Computed values

1. Na2ZrGeSe4 in P2/m: r2SCAN+rVV10 magnetic moment 0.00 μB/formula unit
2. NiRh2F11 in Iba2: r2SCAN+U+rVV10 magnetic moment 5.00 μB/formula unit
3. Ti2CrH6 in P-3m1: PBE magnetic moment 0.00 μB/formula unit
4. Mg8Hg3NbTe12 in P1: r2SCAN+rVV10 magnetic moment 0.00 μB/formula unit
5. TaNbHg in P4/nmm: r2SCAN (remark: the magnetic order is undecided) magnetic moment 0.4 μB/formula unit
6. fluorite-type CrO2 in Fm-3m: PW91 (remark: another spin order may be lower) magnetic moment 2.00 μB/formula unit
7. YMoO3 in Pnma: r2SCAN+U magnetic moment 0.00 μB/formula unit
8. Mn3CoSi4 in R3: r2SCAN magnetic moment 6.27 μB/formula unit